Computed values

CmI2Br (space group C2/m) by r²SCAN+rVV10 → electron density of states mass 20 m_e, effective density of conduction states at 300 K 2.3e+21 per cm³, distance to the next conduction band of its spin 0.02 eV, hole mass 1.3 m_e, hole mass within layers 1.7 m_e, hole density of states mass 1.5 m_e